Calculated properties

According to r2SCAN, Th2NpN5 in C2/c has an energy above hull of 65 meV/atom, a cohesive energy of 6.59 eV/atom, a density of 10.38 g/cm³ and a formation energy with spin-orbit coupling of -1.600 eV/atom.

At the r2SCAN level, RbNa(BH4)2 in P3m1 shows an energy above hull of 14 meV/atom, a cohesive energy of 3.15 eV/atom and a density of 1.58 g/cm³.

At the r2SCAN level, NaCuAl2Se4 in I-42m shows an energy above hull of 77 meV/atom, a cohesive energy of 3.70 eV/atom and a density of 3.98 g/cm³.

At the r2SCAN+U level, MgVF6 in C2 shows an energy above hull of 19 meV/atom and a density of 3.42 g/cm³.